| Formula | Space group | Method | Result |
|---|---|---|---|
| B2 Ba1 Ir2 | Fddd | HSE06 | cell volume 635.9 Å³; number of atoms in the cell 40 |
| Ba2 O6 Ti1 Zr1 | P4/mmm | PBEsol | cell volume 135.4 Å³; number of formula units Z 1 |
| Mg1 O2 Zn1 | P3m1 | PET-MAD-S 1.6 (machine-learned potential) | cell volume 141.7 Å³; number of formula units Z 3 |
| Ag1 Mo1 | P4/nmm | PET-OMat-S (machine-learned potential) | cell volume 68.63 Å³; number of formula units Z 2 |
| Bi1 Cd2 Cl1 | R3m | r2SCAN+D3(BJ) | cell volume (hexagonal axes) 403.8 Å³; number of formula units Z 3 |
| Hf1 N2 Ta2 Ti1 | Pm | r²SCAN | cell volume 80.66 Å³; number of atoms in the cell 6 |
| C3 Nb1 Ta1 Ti1 | I4mm | SevenNet-0 (machine-learned potential) | cell volume (Z = 2) 131.8 Å³ |
| Ga1 In1 S6 Y2 | P6̄m2 | PBEsol | cell volume 232.3 Å³; number of formula units Z 1; volume per atom 23.23 Å³ |
| ramsdellite TiO2 | Pnma | PET-OMAD-S (machine-learned potential) | cell volume (Z = 4) 135.7 Å³ |
| Y4GaN2S | P-6m2 | r²SCAN | cell volume 150.8 Å³; number of formula units Z 1; volume per atom 18.85 Å³ |
| Al1 C2 Hf5 | P6̄m2 | PET-OMAD-S (machine-learned potential) | cell volume 135.3 Å³; number of formula units Z 1 |
| Mg2 P4 Pb1 Si1 | I4̄ | r²SCAN | cell volume 376.0 Å³; number of formula units Z 2 |